{"formula": "HfHgN2", "sg": "R-3m", "xc": "DFT-PBEsol", "E_f [eV atom⁻¹]": -0.8}
{"formula": "GaAu2Ag4", "sg": "P-1", "xc": "DFT-r2SCAN", "E_f [eV atom⁻¹]": 0.0}
{"formula": "La3AsP2", "sg": "I4/mmm", "xc": "r2SCAN+rVV10", "L*": 63, "CIELAB a*": 3, "b* coordinate in CIELAB colour space": 1, "colour coordinate C* (CIELAB)": 3}
{"formula": "ReLi2O3", "sg": "R-3c", "xc": "DFT-r2SCAN", "magnitude of the Re quadrupole coupling constant [MHz]": 353, "highest Re NQR frequency [MHz]": 106, "EFG V_zz (O) [×10²¹ V/m²]": 6.94, "quadrupole asymmetry parameter for oxygen": 0.05, "magnitude of the O quadrupole coupling constant [MHz]": 4.30, "highest O NQR frequency [MHz]": 1.29}
{"formula": "ordered Rb0.25K0.75F", "sg": "Cmmm", "xc": "DFT-r2SCAN", "d_NN(K–F) [Å]": 2.65, "d_NN(Rb–F) [Å]": 2.75}
{"formula": "CaFe2Sb2P6O24", "sg": "R-3", "xc": "r2SCAN+U and HSE06", "highest longitudinal-optic (LO) polar mode frequency [cm⁻¹]": 1300}
{"formula": "alpha-zirconium", "sg": "P63/mmc", "observed": "C33 164.9 GPa (hexagonal, single crystal, 298 K), C44 33.4 GPa (hexagonal, single crystal, 298 K), C66 35.5 GPa (α, single crystal)", "xc": "DFT-r2SCAN", "elastic modulus C33 [GPa]": 169, "elastic modulus C44 [GPa]": 33.8, "elastic modulus C66 [GPa]": 45.4}
{"formula": "InNi3Sc3", "sg": "Cmcm", "xc": "DFT-r2SCAN", "real part ε_1 of the complex permittivity for 633 nm light": -0.89, "Im(ε) at 633 nm": 19}
{"formula": "GaIn4Sr", "sg": "Cmcm", "xc": "DFT-r2SCAN", "interband part of Im ε(ω) at a photon energy of 3 eV": 11, "interband part of Im ε(ω) at a photon energy of 5 eV": 2.4}
{"formula": "SnTiO3", "sg": "P21/m", "case": "vanadium incorporated on the titanium sublattice", "xc": "DFT-HSE06", "(2-/3-) CTL above the VBM [eV]": 2.79, "(2-/3-) CTL below the CBM [eV]": 0.30}
{"formula": "CoFeTiGe", "sg": "F-43m", "xc": "DFT-r2SCAN", "average net Bader charge per Ti atom [e]": 1.31, "average net Bader charge per Fe atom [e]": -0.38, "average net Bader charge per Co atom [e]": -0.49, "average net Bader charge per Ge atom [e]": -0.43}
{"formula": "PtPdNb", "sg": "Imm2", "xc": "DFT-r2SCAN", "EFG V_zz (Nb) [×10²¹ V/m²]": 3.57, "quadrupole asymmetry parameter for niobium": 0.94, "magnitude of the Nb quadrupole coupling constant [MHz]": 27.6, "highest Nb NQR frequency [MHz]": 4.26, "EFG V_zz (Pd) [×10²¹ V/m²]": 4.02, "quadrupole asymmetry parameter for palladium": 0.39}
{"formula": "AgCaP", "sg": "P-62m", "xc": "HSE06 + spin-orbit coupling", "Seebeck coefficient at zero doping and T = 300 K [uV/K]": -52, "Seebeck coefficient at zero doping and T = 600 K [uV/K]": -28, "Seebeck coefficient at zero doping and T = 900 K [uV/K]": -18}
{"formula": "NpY2LaO8", "sg": "P2/m", "xc": "DFT-r2SCAN", "energy above the convex hull [meV/atom]": 64, "E_coh [eV atom⁻¹]": 6.70, "mass density [g/cm3]": 7.14, "DFT+SOC formation energy [eV atom⁻¹]": -3.454}
{"formula": "IrGe", "sg": "Pnma", "xc": "DFT-r2SCAN", "phonon cutoff energy [meV]": 33}
{"formula": "trigonal silver fulminate (AgNCO)", "sg": "R-3", "xc": "PBE0", "calculated minimum vertical band gap [eV]": 5.010}
{"formula": "CdCaNa2F6", "sg": "P21/c", "xc": "DFT-HSE06", "calculated direct band gap [eV]": 7.14, "calculated E_gap with SO coupling [eV]": 6.95}
{"formula": "ReVSe3Te", "sg": "Pm", "case": "(001)-plane biaxial strain: -3%, cell clamped out of plane", "xc": "mTASK", "electronic density of states near the Fermi level (within about 0.2 eV) [states/eV per atom]": 0.210}
{"formula": "Ca2MgAgN", "sg": "P4/mmm", "xc": "DFT-r2SCAN", "real part ε_1 of the complex permittivity for 633 nm light": 3.3, "Im(ε) at 633 nm": 2.9}
{"formula": "CoNdGe3", "sg": "I4mm", "xc": "DFT-r2SCAN", "remark": "metallic, and in good metals electrons carry most of the heat", "bulk modulus divided by modulus of rigidity": 1.85, "longitudinal wave speed c_L [km s⁻¹]": 4.87, "transverse sound velocity [km s⁻¹]": 2.73, "Debye velocity [km s⁻¹]": 3.04, "Debye characteristic temperature [K]": 344, "lower limit of lattice thermal conductivity [W/(m·K)]": 0.83}
{"formula": "SrNi2P2O8", "sg": "P-1", "xc": "r2SCAN+U shifted to the HSE06 gap", "589 nm refractive index along an indicatrix axis inclined at 14° to b": 1.73, "principal index of refraction at λ = 589 nm with vibration direction 10° from c": 1.74, "refractive index nearly perpendicular to (100) at a wavelength of 589 nm": 1.77}
{"formula": "Mg2BO3F", "sg": "Pnma", "case": "magnesium vacancy defect (Vac(Mg)), 4c lattice site at (0.13, 0.25, 0.57) in reduced coordinates", "xc": "DD-RSH-CAM", "(-/2-) CTL above the VBM [eV]": 3.66, "(-/2-) CTL below the CBM [eV]": 5.61}
{"formula": "Li2SrZnF6", "sg": "R3", "xc": "DFT-r2SCAN", "electron DOS mass m_de [mₑ]": 0.61, "conduction band effective density of states N_c at 300 K [cm⁻³]": 1.2e+19, "energy of the next conduction band above the lowest one [eV]": 3.57, "effective mass of holes [mₑ]": 22, "hole density-of-states effective mass [mₑ]": 21, "hole effective density of states (Nv) at 300 K [cm⁻³]": 2.5e+21}
{"formula": "MnMgGe", "sg": "P4/nmm", "xc": "DFT-HSE06", "calculated energy gap [eV]": 0.0}